MgCd3SeTe3 (Amm2) was studied in DFT (r2SCAN), where its unit cell volume equals 531.8 Å³ and its number of formula units Z equals 2.